{"formula": "UNCl", "sg": "P4/nmm", "xc": "r²SCAN", "bulk/shear modulus ratio": 1.78, "longitudinal wave speed c_L [km/s]": 4.11, "transverse sound velocity [km/s]": 2.33, "Debye velocity [km/s]": 2.59, "Debye temperature T_D [K]": 293, "minimum phonon thermal conductivity [W/m·K]": 0.71}
{"formula": "LaZn2In", "sg": "Pmma", "xc": "GGA-PBEsol", "average volume per atom [Å3/atom]": 21.5}